Calculated properties

r²SCAN+rVV10 predicts that KDyS2 in R-3m has a volume of the conventional unit cell (hexagonal axes, 12 atoms) of 304.3 Å³.
DFT (PBEsol) gives magnesium carbodiimide (MgCN2) in R-3m a volume of the conventional unit cell (hexagonal axes, 12 atoms) of 130.3 Å³.
r²SCAN+rVV10 predicts that YAuO2(SeO4) in C2/m has a volume of the conventional unit cell (Z = 4) of 532.4 Å³.
DFT (PBE) gives Sb3NTe3 in P-62m a volume of the conventional unit cell (7 atoms) of 221.0 Å³ and a volume per atom of 31.57 Å³.
DFT (r2SCAN) predicts that Ti4AuTl3 in P4/mmm has a volume of the conventional unit cell (8 atoms) of 151.3 Å³.
PET-OMAD-S (machine-learned potential) predicts that TaWAl6 in P4/mmm has a volume of the conventional unit cell of 121.5 Å³, a number of atoms in the cell of 8 and a volume per atom of 15.18 Å³.
PET-OMat-S (machine-learned potential) gives CdNiO2 in Pmmm a volume of the conventional unit cell (Z = 1) of 47.22 Å³ and a volume per atom of 11.80 Å³.
PET-MAD-S 1.6 (machine-learned potential) gives BaAu2SiSe4 in I222 a volume of the conventional unit cell (Z = 2) of 438.8 Å³.